Crystal	Symmetry	Method	Remark	Result
Sr2ZrMnO6	Fm-3m, #225	DFT-HSE06	not the ground state	cell volume (Z = 4) 491.4 Å³
ReO3-type CaZrF6	-	DFT-r2SCAN	-	conventional cell volume 621.3 Å³; number of formula units Z 4
ZrCl4	P2/c, #13	PET-MAD-S 1.6+D3(BJ) (machine-learned potential)	-	cell volume 274.0 Å³; number of atoms in the cell 10
Y2HfZrZn12	P-6m2	DFT-PBEsol	-	cell volume 264.7 Å³; number of atoms in the cell 16